First-principles data

NaSbTe2 (R-3m) | r²SCAN with spin-orbit coupling | band gap by r2SCAN with spin-orbit coupling: 0.81 eV | topological band gap by r2SCAN: 0.00 eV